DFT results

L12 PtAu3, neutral gold self-interstitial, 32-atom cell, Pt-rich by PET-OMAD-S (machine-learned potential) → E_form 4.78 eV